formula & space group & system & functional & result \\
\hline
La$_{2}$Fe$_{3}$Si$_{4}$ & #63 & double counting: fixed, bands: pbesol, kelvin: 600 & PBEsol+DMFT at 600 K with a fixed double counting, paramagnetic & band gap of the paramagnetic state from DMFT 0.0 eV; ratio of the DMFT effective mass to the band mass 1.75; γ per formula unit (DMFT) 38.6 mJ/(mol K²); largest long-time local moment (z component, paramagnetic DMFT) 0.79 Bohr magnetons; max. local √⟨m_z²⟩ (DMFT) 1.93 Bohr magnetons \\
MgTi$_{5}$Ga$_{3}$ & #193 & - & PBEsol+DMFT at 600 K with a fixed double counting, paramagnetic & band gap of the paramagnetic state from DMFT 0.0 eV; ratio of the DMFT effective mass to the band mass 1.28; γ per formula unit (DMFT) 27.7 mJ/(mol K²); instantaneous local moment from dynamical mean-field theory 1.685 Bohr magnetons; long-time μ$_{loc}$ (DMFT) 0.30 Bohr magnetons \\
FeNiGe & Cmcm & double counting: fixed, bands: r2scan, kelvin: 600 & r2SCAN+DMFT at 600 K with a fixed double counting, paramagnetic & band gap of the paramagnetic state from DMFT 0.0 eV; largest long-time local moment (z component, paramagnetic DMFT) 1.66 Bohr magnetons \\
Pd$_{7}$RhSe$_{8}$ & #81 & double counting: fixed, bands: pbesol, kelvin: 600 & PBEsol+DMFT at 600 K with a fixed double counting, paramagnetic & band gap of the paramagnetic state from DMFT 0.0 eV; largest long-time local moment (z component, paramagnetic DMFT) 0.84 Bohr magnetons; max. local √⟨m_z²⟩ (DMFT) 1.32 Bohr magnetons \\